Computed values

Within HSE06, RaNiO<sub>3</sub> (Imma) is found to have a net magnetic moment of 0.00 μB per formula unit.
Within r2SCAN+U, CsNaNpF<sub>6</sub> (P-31c) is found to have a net magnetic moment of 3.00 μB per formula unit.
TiNbO<sub>4</sub> (I-4m2) was studied in WC, where its net magnetic moment equals 0.48 μB per formula unit.
Pt<sub>2</sub>SnSi (P2<sub>1</sub>/c) was studied in r2SCAN, where its net magnetic moment equals 0.00 μB per formula unit.
Within LDA, NaCeS<sub>2</sub> (R-3m) is found to have a net magnetic moment of 1.0 μB per formula unit.
Within r2SCAN, LiNbO3-type FeGaO<sub>3</sub> is found to have a net magnetic moment of 0.00 μB per formula unit.
Within PBEsol, ZrFeBC (P4mm) (remark: another spin order may be lower) is found to have a net magnetic moment of 0.93 μB per formula unit.
Within HSE06, Fe<sub>3</sub>Pt<sub>6</sub>MnNi<sub>2</sub> (C2/m) (remark: not the ground state) is found to have a net magnetic moment of 19.54 μB per formula unit.